According to SevenNet-l3i5 (machine-learned potential), W3TaGe2Si6 (C2/m) has a conventional cell volume (Z = 2) of 345.7 Å³.
According to DFT-r2SCAN, NpPd2Si2 (I4/mmm) has a unit-cell volume of 174.1 Å³ and a number of formula units Z of 2.
At the DFT-r2SCAN level, orthorhombic Nb3Ga4 (Immm, orthorhombic) shows a unit cell volume (14 atoms) of 229.0 Å³.
According to DFT-PBE, trigonal Zn2SSe (P3m1, trigonal) has a conventional cell volume of 174.7 Å³ and a number of formula units Z of 2.
According to r2SCAN+D3(BJ), orthorhombic lanthanum scandate has a unit cell volume of 263.9 Å³ and a number of atoms in the cell of 20.
According to SevenNet-0 (machine-learned potential), monoclinic SnGeSi2O8 (C2, monoclinic) has a cell volume of 391.5 Å³, a number of formula units Z of 2 and a volume per atom of 16.31 Å³.
At the MACE-MPA-0 (machine-learned potential) level, monoclinic In3Ag5O4 (C2/m, monoclinic) shows a unit cell volume (24 atoms) of 476.2 Å³.
According to DFT-r2SCAN, rhombohedral LaAcH6 (R-3m, rhombohedral) has a unit cell volume (hexagonal axes, Z = 3) of 277.2 Å³.
At the MACE-MPA-0 (machine-learned potential) level, monoclinic Mn3FeBC3 (Pm, monoclinic) shows a cell volume V (8 atoms) of 63.73 Å³.
According to r2SCAN+rVV10, tetragonal Cu2AlBSe4 (I-4, tetragonal) has a unit cell volume (16 atoms) of 303.8 Å³.
At the DFT-r2SCAN level, Lu3GaAlN5 (I4mm) shows a cell volume of 238.7 Å³ and a number of formula units Z of 2.
At the WC level, beta-magnesium hydride (Pa-3, cubic) shows a unit cell volume of 109.8 Å³ and a number of formula units Z of 4.